DFT results

At the AM05 level, anticotunnite dimagnesium germanide shows a theoretical energy band gap of 0.00 eV. Experiment gives Mg2Ge (antifluorite, Fm-3m) a band gap of 0.54 eV (298 K).
According to r2SCAN meta-GGA, NaAuPbSe2 (P2/c) has a wavenumber of the lowest-lying optical phonon at the Brillouin zone centre (negative if imaginary) of 38.73 cm-1, a ⟨ε∞⟩ of 7.670 and a directionally averaged long-wavelength refractive index of 2.769.
At the r2SCAN+rVV10 level, Rb2K2ZrPo4 (P212121) shows a crystallographic density Dx of 5.11 g/cm^3, an energy relative to competing phases of -18 meV per atom and a cohesion energy of 3.17 eV per atom.
At the r2SCAN meta-GGA level, Hf3Pd4Sb4 (I-42m) shows a max. thickness-shear k² of 0.2 %, a thin-film piezo coefficient e31f (max.) of 0.15 C/m² and a maximum harvesting FOM (e31,f)²/(ε_0ε_r) of 0.14 GPa.
According to DFT (PBEsol), LaYNi2Ge4 (Amm2) has a V/N of 18.0 Å³/atom.
According to r2SCAN meta-GGA, NiCu3Al6 (P3m1) has a bulk elastic modulus of 125 GPa.
At the r2SCAN+U level, Co2Fe3Cr(PO4)6 (R3) shows an EFG Vzz (Cr) of -6.23 ×10²¹ V/m², a chromium electric field gradient (EFG) asymmetry parameter of 0.09, a modulus of the chromium nuclear quadrupole coupling e²Qq/h of 22.6 MHz and a maximum chromium nuclear quadrupole resonance (NQR) frequency of 11.3 MHz.
At the r2SCAN+D3(BJ) level, a freestanding sheet of zirconium(IV) selenide (P63mc) (3 monolayers) shows an energy of cleavage of 0.34 J m⁻².
According to strained cells' stresses (r2SCAN), Se5S (P2/c) (temperature: 600, bands: hse06, carriers: holes, doping: 19) has a longitudinal elastic stiffness given to AMSET of 20 GPa.
According to HSE06 hybrid DFT, Ca on Hf's site next to W on Hf's site in monoclinic HfO2 (P21/c) (remark: the host may rearrange around Ca_Hf–W_Hf(+3); shallow levels aren't counted) has a most positive stable charge state of 3 e.
At the r2SCAN meta-GGA level, Li4TlSbO6 (C2) shows an energy above the ground-state hull of 22 meV per atom, a cohesion energy of 4.08 eV per atom, a crystallographic density Dx of 5.93 g/cm^3 and a formation enthalpy with spin-orbit coupling of -1.742 eV per atom.
At the a fit to the RPA's screening (on r2SCAN's bands) level, lithium metavanadate (P21) shows an inverse range of the dielectric screening of 1.27 Å⁻¹.
At the r2SCAN meta-GGA level, InNb3O9 (P21) shows a Raman shift of the strongest line of 57 cm-1, a percent area of the most intense Raman band of 14, an absolute Raman efficiency of the dominant peak of 650 ×10⁻⁹ per cm per sr, a total Raman scattering efficiency of 4600 ×10⁻⁹ per cm per sr and an average ion-clamped dielectric constant of 5.41.
At the DFT (PBEsol) level, Cs2HfBr5I (I4mm) shows a wavenumber of the lowest-lying optical phonon at the Brillouin zone centre (negative if imaginary) of 22.04 cm-1, a ⟨ε∞⟩ of 3.657, a directionally averaged long-wavelength refractive index of 1.912 and a refractive index difference ne − no of 0.035.
According to HISS, B_C (2-fold site) in CsC2N5 (C2/c) (1/8 substitution) (remark: doubtful) has a theoretical max. energy gap near EF of 3.263 eV.
At the r2SCAN meta-GGA level, the (100) surface of Ta5As4 (I4/m) (As termination above Ta) shows a surface relaxation Δz of the outer As atoms (relative to the slab center, outward positive) of -0.04 Å.
According to r2SCAN meta-GGA, Mg3Bi (Pm-3m) has a partial DOS of Bi 6s states at EF per eV and Bi atom of 0.039 and a partial DOS of Bi 6p states at EF per eV and Bi atom of 0.23.
At the r2SCAN+rVV10 level, C9H16B9CoP2 (P-1) shows a stiffness coefficient c45 of 0.2 GPa, a stiffness coefficient c46 of -1.1 GPa and a stiffness coefficient c56 of 1.4 GPa.
At the r2SCAN meta-GGA level, Nd3Pt2 (R-3) shows a high-energy cut-off of the phonon spectrum of 17 meV.
According to r2SCAN shifted to the HSE06 gap, Ba8PtSi2O14 (C2/m) has a refractive index at 589 nm for light polarized along b of 1.91, a refractive index at 589 nm at 14° to the c axis of 1.96 and an index of refraction at 589 nm along a principal axis tilted 35° from a of 1.99.
According to r2SCAN meta-GGA, CsRhSe2 (R-3m) has an E_f of -0.82 eV per atom.
According to r2SCAN meta-GGA, Ag6ZnF8 (R-3) has a bulk-to-shear modulus ratio of 4.93, a speed of longitudinal sound waves of 3.75 km s⁻¹, a transverse elastic wave velocity vt of 1.50 km s⁻¹, a mean sound velocity vm of 1.70 km s⁻¹, a Debye temperature TD of 211 K and a minimum lattice contribution to the thermal conductivity of 0.66 W/(m K).
At the r2SCAN+U shifted to the HSE06 gap level, NiRuF5 (C2/c) shows a refractive index at 589 nm for light polarized along b of 1.66, an index of refraction at 589 nm along a principal axis tilted 11° from a of 1.66 and a refractive index at 589 nm at 38° to the c axis of 1.69.
At the HSE06 hybrid DFT level, In7GaO12 (C2/c) shows a theoretical energy band gap of 2.66 eV.